First-principles data

We ran r2SCAN+rVV10 with HSE06 band edges on Al on Mg's site in MgHg2S3 (Imm2) and found that its transition level below conduction band (+1/0) is 0.01 eV.
When N_i in hafnium(IV) nitride (Hf3N4) (C2/m, no. 12) is calculated with r2SCAN with HSE06 band edges (remark: further charges may be stable), the transition level below conduction band (+3/+2) is 1.51 eV, the transition level above valence band (+2/+1) is 0.87 eV, the transition level below conduction band (+2/+1) is 1.01 eV, the transition level above valence band (+1/0) is 0.92 eV and the transition level below conduction band (+1/0) is 0.96 eV.
When O_i in Sr2Zr3O8 (C2/m, no. 12) is calculated with r2SCAN with HSE06 band edges (remark: further charges may be stable), the transition level below conduction band (+3/+2) is 5.16 eV, the transition level above valence band (+2/+1) is 0.80 eV, the transition level below conduction band (+2/+1) is 4.70 eV, the transition level above valence band (+1/0) is 1.01 eV and the transition level below conduction band (+1/0) is 4.50 eV.
When V_Sr in Sr2InNbO6 (P21/c, no. 14) is calculated with HSE06, the transition level below conduction band (+2/+1) is 4.44 eV.
We ran r2SCAN with HSE06 band edges on N_O in monoclinic aluminum niobate (C2/m, no. 12) (site 4i at 0.27 0 0.17) and found that its transition level below conduction band (+3/+2) is 4.28 eV, its transition level above valence band (+2/+1) is 1.30 eV, its transition level below conduction band (+2/+1) is 3.37 eV, its transition level above valence band (+1/-1) is 1.76 eV and its transition level below conduction band (+1/-1) is 2.91 eV.
We ran r2SCAN with HSE06 band edges on Ba on Sr's site in Ba2SrO3 (Immm) and found that its transition level below conduction band (+1/0) is 3.49 eV.
When Sn on In's site in CdIn4P4Se (R3m) (site 3a at 0 0 0.8) is calculated with r2SCAN+rVV10 with HSE06 band edges, the transition level below conduction band (+1/0) is 0.01 eV.
We ran DD-RSH-CAM on C_O in zinc oxide (ZnO) (F-43m, no. 216) and found that its transition level below conduction band (+4/+3) is 2.04 eV, its transition level above valence band (+1/0) is 2.19 eV, its transition level below conduction band (+1/0) is 1.54 eV, its transition level above valence band (0/-1) is 3.35 eV and its transition level below conduction band (0/-1) is 0.38 eV.